r2SCAN meta-GGA run on In₂Pd₉Zr [P4/mmm, #123] finished: indium 5p occupation number per atom = 1.9, centre of gravity of the occupied In 5p states with respect to the Fermi energy = -3.61 eV
r2SCAN meta-GGA run on NS₂V₆ [C2/m, #12] finished: vanadium 3d occupation number per atom = 3.9, centre of gravity of the occupied V 3d states with respect to the Fermi energy = -2.23 eV, nitrogen 2p occupation number per atom = 4.1, centre of gravity of the occupied N 2p states with respect to the Fermi energy = -6.19 eV, sulfur 3p occupation number per atom = 4.5, centre of gravity of the occupied S 3p states with respect to the Fermi energy = -6.89 eV